compound	symmetry	system	functional	remark	result
Ni3Cu4(100) surface	C2/m	5.4 Å film	PBEsol+DMFT	-	largest lasting magnetic moment of any d shell in the paramagnetic regime 0.701 μ_B; maximum equal-time d-shell moment 1.014 μ_B; quasiparticle mass enhancement 4.383
SrPdBi3	Pmn21	-	r2SCAN+rVV10	-	imaginary part of the interband dielectric function at 3 eV 12; imaginary part of the interband dielectric function at 5 eV 6.7
GaRuSbO6	P42nm	-	r2SCAN and HSE06	-	second-order elastic constant C11 293 GPa; second-order elastic constant C12 196 GPa; second-order elastic constant C13 161 GPa; second-order elastic constant C33 492 GPa; second-order elastic constant C44 124 GPa; second-order elastic constant C66 217 GPa
ScZrPdZn	P4mm	-	DFT (r2SCAN)	-	imaginary part of the interband dielectric function at 0.5 eV 59; imaginary part of the interband dielectric function at 0.75 eV 59; imaginary part of the interband dielectric function at 1 eV 45; imaginary part of the interband dielectric function at 1.25 eV 31; imaginary part of the interband dielectric function at 1.5 eV 22; imaginary part of the interband dielectric function at 2 eV 16
Be2CdS2Se	Cmc21	-	DFT (LDA)	-	computed E_gap 2.52 eV
CaMg2Ag4	I4/mmm	-	DFT (r2SCAN)	-	volume per atom 20.3 Å^3/atom
Na2PuSnS4	P2/m	-	DFT (r2SCAN)	-	computed E_gap 0.00 eV
Zr2N2Te	P63/mmc	-	hybrid DFT (HSE06)	-	crystal density 6.81 g/cm³; energy relative to competing phases -65 meV atom⁻¹
V2FePd5	I4/mmm	on the lattice of Co2FePd5	HSEsol	-	highest spin magnetic moment among all atomic sites 3.834 μ_B
CoPd4	I4/m	spins alternating (001) planes	DFT (r2SCAN)	-	density of states N(E) averaged over approximately E_F ± 0.4 eV 1.466 states/eV per atom; highest spin magnetic moment among all atomic sites 2.322 μ_B
YBiNi2O6	R3	-	r2SCAN+U and HSE06	-	max. polar LO freq. 615 cm⁻¹
MoTe3O12	P-1	-	DD-RSH-CAM with spin-orbit coupling	-	computed E_gap 3.88 eV
Rb3ScCl6	Fm-3m	-	r2SCAN+rVV10	-	average Bader volume of Rb 31.0 Å3; average Bader volume of Sc 9.4 Å3; average Bader volume of Cl 37.1 Å3
LiAl2PS2	Pnnm	-	DFT (r2SCAN)	-	computed smallest direct gap 3.12 eV
CaBe2Ge2-type PrNi2As2	-	-	DFT (r2SCAN)	-	bulk modulus K 127 GPa
Fe2Co5Ge	Pbam	-	DFT (r2SCAN)	-	average vacancy-set energy 1.18 eV
La6ZnSi2	Immm	-	DFT (r2SCAN)	-	ħω_p (intraband, unscreened) 1.57 eV; minimum unscreened plasma energy over polarizations 1.17 eV; position of the lowest plasmon resonance 12.19 eV; negative of the ratio of the real to the imaginary part of the permittivity at 633 nm 0.16; percentage of solar radiation absorbed by an opaque slab 40 %; visible transmittance T_vis at a film thickness of 10 nm 23 %
YNiRh4Ga2	P4/mmm	-	r2SCAN with spin–orbit coupling	-	orbital moment per Ni atom (M ∥ c) 0.063 μ_B; Ni orbital moment for magnetization along the a axis 0.085 μ_B
YNi6Ge4	P-6m2	-	DFT (r2SCAN)	-	G 60.3 GPa; Young modulus 161 GPa; Poisson's ratio σ 0.34; crystal density 8.21 g/cm³; B 164 GPa; elastic anisotropy index Aᵁ 0.10
Ta7Mo	P4/mmm	+2% biaxial strain in the (001) plane, other dimensions held	optPBE-vdW	doubtful	strain energy E_s 18.53 meV atom⁻¹
LiSrAs(20-21) surface	P63/mmc	-	r2SCAN+rVV10	perhaps lowered by a distortion	surface energy σ 0.91 J/m²
BaAg2PdF6	C2/m	interstitial F	r2SCAN with HSE06 band edges	further charges may be stable	emission FWHM at room temperature for electron capture in charge state 0 0.58 eV
beta-Li3PO4	Pmn21	-	DFT (r2SCAN)	-	G 46 GPa; Young modulus 115 GPa
BaMgAs2	P-6m2	-	DFT-PBEsol	without LO-TO splitting	top zone-centre optical mode 238 cm⁻¹
zinc-blende AlAs	-	interstitial Zn diffusion, q=+2	hybrid DFT (HSE06)	-	migration barrier for 3D percolation 0.61 eV
K2NbI2Br4	C2/m	-	r2SCAN+rVV10	-	K 3p PDOS per atom integrated over occupied states 6.0; occupied K 3p band center relative to the valence band maximum -13.88 eV; Nb 4d PDOS per atom integrated over occupied states 3.7; I 5p PDOS per atom integrated over occupied states 5.4; occupied I 5p band center relative to the valence band maximum -2.27 eV; Br 4p PDOS per atom integrated over occupied states 5.4
TiSn2Pt2Se10	P3m1	+2.4% uniaxial strain along [1-100]	vdW-DF2	-	volume per atom 26.9 Å^3/atom
BaAg2Se2	P-3m1	holes	r2SCAN with spin–orbit coupling	The undoped crystal's own electrons and holes change the coefficient by 10 μV/K or more up to 10¹⁸ per cm³ at 900 K, and the second set's often at heavier doping and lower temperature too. Those values hang on the gap, and on giving electrons and holes the same relaxation time. r2SCAN usually makes a gap too narrow. HSE06 gives these bands a gap of 1.50 eV	thermoelectric power (TEP) at room temperature with doping of 1e+18 per cubic centimetre 433 μV K⁻¹; thermoelectric power (TEP) at room temperature with doping of 1e+19 per cubic centimetre 252 μV K⁻¹; thermoelectric power (TEP) at room temperature with doping of 1e+20 per cubic centimetre 130 μV K⁻¹; thermoelectric power (TEP) at room temperature with doping of 1e+21 per cubic centimetre 64 μV K⁻¹
CeAgOTe	P4/nmm	-	DFT (r2SCAN)	-	magnetic moment 0.00 μB/atom
Ag8Zn4Bi	I4/mmm	-	DFT (r2SCAN)	-	Ag 4d projected DOS at the Fermi level (states/eV per Ag atom) 0.039; Zn 3d projected DOS at the Fermi level (states/eV per Zn atom) 0.005; Bi 6s projected DOS at the Fermi level (states/eV per Bi atom) 0.025; Bi 6p projected DOS at the Fermi level (states/eV per Bi atom) 0.68
CsVO(PO4)	P212121	-	r2SCAN+U	-	formation energy -2.56 eV per atom
LaCu2InO4	P-3m1	+3% biaxial strain in the (0001) plane	HISS+SOC	without LO-TO splitting	top zone-centre optical mode 728 cm⁻¹